With PBEsol, we obtain for the Pd-Cu-Ag compound Pd₂Cu₃Ag₂ (space group Cm) a cell volume V (Z = 2) of 194.5 Å³.
Calculations on LaTe₂S (space group Cmcm) with r²SCAN+D3(BJ) yield a cell volume V of 457.7 Å³ and a number of formula units Z of 4.
With HSE06, we obtain for NbRh2Hg (space group I4/mmm) a cell volume V (Z = 2) of 125.9 Å³.
With r²SCAN, we obtain for Mg2Ti3O8 (space group P63mc) a cell volume V (Z = 2) of 283.1 Å³.